According to r2SCAN meta-GGA, Ge₃Sn₅ (space group I4̄2m) has a volume of the unit cell of 485.3 Å³, a number of atoms in the cell of 16 and a volume per atom of 30.33 Å³.
At the GGA-PBE level, LuH₃O₃ (space group P6₃) shows a volume of the unit cell (14 atoms) of 119.5 Å³ and a volume per atom of 8.534 Å³.